First-principles data

Q: What does GGA-PBEsol give for Mg₃GeN₃ (R-3)?
A: The birefringence (extraordinary less ordinary index) is 0.064.